Simulation summary

formula, space group, theory, result, experimental value
RbAu3Te2, P-3m1, DFT-HSE06, computed E_g^dir 2.52 eV, -
Ra2LaReO6, Fm-3m, PBE0, computed E_g^dir 1.60 eV; density 8.91 g/cm3, -
KSr2LaTe4, P21/m, DFT-HSE06, computed E_g^dir 1.30 eV, -
LiCaSb, Pnma, DFT-HSE06, computed E_g^dir 1.13 eV, -
K2MgTa2O7, R-3m, DFT-HSE06, computed E_g^dir 5.04 eV, -
LiBH4, P213, DFT-HSE06, computed E_g^dir 7.58 eV, -
Si2(CN2)N2, Aea2, DFT-HSE06, computed E_g^dir 5.82 eV, -
NaGeNSe, Pca21, DFT-HSE06, computed E_g^dir 2.35 eV, -
SiS2, P41212, HSE06+D3, computed E_g^dir 3.86 eV; density 2.47 g/cm3; ΔE vs. competing phases 75 meV/atom, "SiS2 (orthorhombic, Ibam): density = 2.02 g/cm³"
Sr2SnI6, R-3m, DFT-HSE06, computed E_g^dir 2.79 eV, -
ZnTa2O6, P-31m, DFT-r2SCAN, computed E_g^dir 3.91 eV, ZnTa2O6 (Pbcn): band gap = 4.36 eV
KSCl5, C2, DFT-HSE06, computed E_g^dir 2.41 eV; density 2.05 g/cm3, -